Simulation summary

Cd2TeSe [P-4m2]
functional: PET-OMat-S+D3(BJ) (machine-learned potential)
conventional cell volume: 126.5 Å³
number of formula units Z: 1

Co6Fe3Pr2Si9 [I4/mmm, No. 139]
functional: r2SCAN meta-GGA
conventional cell volume (Z = 4): 1031 Å³

Mo5SnTa6 [Immm, No. 71]
functional: r2SCAN meta-GGA
conventional cell volume: 410.6 Å³
number of formula units Z: 2

RbSrCaCl5 [Ima2]
functional: r2SCAN+rVV10
conventional cell volume: 853.8 Å³
number of formula units Z: 4

GeO8PbSiSn [Imm2, No. 44]
functional: GGA-PBEsol
conventional cell volume: 258.7 Å³
number of atoms in the cell: 24

BrClZr [P63mc, No. 186]
functional: r2SCAN+rVV10
conventional cell volume: 138.9 Å³
number of formula units Z: 2
volume per atom: 23.15 Å³

Ba2Cu2F12Fe [P-1, No. 2]
functional: r2SCAN meta-GGA
conventional cell volume: 225.8 Å³
number of atoms in the cell: 17

CsW2F7 [P4/mmm]
functional: r2SCAN+U+rVV10
conventional cell volume (Z = 1): 184.4 Å³

AlCo3O6 [Pc, No. 7]
functional: r2SCAN meta-GGA
conventional cell volume (Z = 2): 169.2 Å³
volume per atom: 8.460 Å³

europium diselenide [I4/mcm, No. 140]
functional: GGA-PBE
conventional cell volume (12 atoms): 313.3 Å³

Cl6Cs2InLi [R-3m, No. 166]
functional: GGA-PBEsol
conventional cell volume (hexagonal axes, 60 atoms): 1642 Å³

TaTe4W [Pmn21, No. 31]
functional: r2SCAN+rVV10
conventional cell volume (12 atoms): 313.3 Å³

MoPt3 [I4/mmm, No. 139]
functional: SCAN+rVV10
conventional cell volume (Z = 2): 117.3 Å³

NiPtZr2 [Pmn21, No. 31]
functional: r2SCAN meta-GGA
conventional cell volume: 143.5 Å³
number of atoms in the cell: 8

ClLaTe [Pnma, No. 62]
functional: GGA-PBE
conventional cell volume (Z = 4): 344.4 Å³

In4PdSr [P21/m, No. 11]
functional: r2SCAN meta-GGA
conventional cell volume (Z = 2): 296.4 Å³

scheelite-type calcium tungsten oxide
functional: HSE06 hybrid DFT
conventional cell volume: 315.8 Å³
number of atoms in the cell: 24
volume per atom: 13.16 Å³

ordered In0.5Al0.25Ga0.25Te [C2, No. 5]
functional: r2SCAN meta-GGA
conventional cell volume: 568.8 Å³
number of atoms in the cell: 16

O6Sr2VZr [P-1, No. 2]
functional: r2SCAN+U
conventional cell volume: 126.8 Å³
number of formula units Z: 1
volume per atom: 12.68 Å³

KCuMnS2 [I-4m2]
functional: GGA-PBEsol
conventional cell volume (10 atoms): 198.1 Å³

La3Ni [Pnma, No. 62]
functional: PET-OMATPES (a learned potential that was trained on r2SCAN), at its own relaxed structure and not DFT's
conventional cell volume (16 atoms): 483.5 Å³

BeCd2Pb2Se5 [Cm, No. 8]
functional: HSE06 hybrid DFT
conventional cell volume: 576.6 Å³
number of formula units Z: 2
volume per atom: 28.83 Å³

LiO2Tl [Pna21, No. 33]
functional: GGA-PBE
conventional cell volume: 227.0 Å³
number of atoms in the cell: 16
volume per atom: 14.19 Å³

H4N7ORe3W [Pmc21, No. 26]
functional: r2SCAN+rVV10
conventional cell volume: 289.9 Å³
number of formula units Z: 2

elemental silver
functional: PW91
conventional cell volume: 70.96 Å³
number of atoms in the cell: 4

Ba2ClInO3 [P4/nmm, No. 129]
functional: MACE-MPA-0 (machine-learned potential)
conventional cell volume: 285.2 Å³
number of formula units Z: 2
volume per atom: 20.37 Å³

Co2LiN3Sr2 [C2/c, No. 15]
functional: r2SCAN meta-GGA
conventional cell volume: 472.3 Å³
number of atoms in the cell: 32

HgIn2SiTe4 [I-42m]
functional: HSE06 hybrid DFT
conventional cell volume (Z = 2): 506.1 Å³

ZrSiC2 [P3m1]
functional: PET-OMat-S (machine-learned potential)
conventional cell volume: 162.1 Å³
number of atoms in the cell: 12

AgAl [Cmme, No. 67]
functional: PET-OMAD-S (machine-learned potential)
conventional cell volume (Z = 8): 258.0 Å³

HfSc3Ga4Sb4 [I4mm]
functional: r2SCAN+rVV10
conventional cell volume: 518.8 Å³
number of formula units Z: 2
volume per atom: 21.62 Å³

Hf2IrMn [Fm-3m, No. 225]
functional: r2SCAN meta-GGA
conventional cell volume (16 atoms): 262.3 Å³